| Compound | Space group | Method | Result |
|---|---|---|---|
| Sc3RuC4 | Immm | DFT-r2SCAN | real permittivity ε′ at 633 nm 7.0; ε″(633 nm) 14 |
| hexagonal Zr2V3Ru | P63/mmc | DFT-r2SCAN | real permittivity ε′ at 633 nm -5.3; ε″(633 nm) 28 |
| MoZn | P21/m | DFT-r2SCAN | real permittivity ε′ at 633 nm 7.1; ε″(633 nm) 28 |
| orthorhombic Hf2TiNi4Si4 | Immm | DFT-r2SCAN | real permittivity ε′ at 633 nm 4.4; ε″(633 nm) 20 |
| monoclinic NiIr2Ge4 | C2/m | DFT-r2SCAN | real permittivity ε′ at 633 nm 5.2; ε″(633 nm) 21 |
| hexagonal Sc6FeGa2 | P-62m | DFT-r2SCAN | real permittivity ε′ at 633 nm 0.07; ε″(633 nm) 13 |
| tetragonal AgTa2O6 | P4/mmm | DFT-r2SCAN | real permittivity ε′ at 633 nm 3.6; ε″(633 nm) 1.5 |
| tetragonal BaAg5Cd | I-4m2 | DFT-r2SCAN | real permittivity ε′ at 633 nm -16; ε″(633 nm) 11 |
| monoclinic BiNi2Te3 | C2/m | r2SCAN+rVV10 | real permittivity ε′ at 633 nm -5.9; ε″(633 nm) 23 |
| hexagonal Hf6ZnAs2 | P-62m | DFT-r2SCAN | real permittivity ε′ at 633 nm 1.8; ε″(633 nm) 27 |
| tetragonal Fe6AlSi | P4/mmm | DFT-r2SCAN | ε″(633 nm) 19 |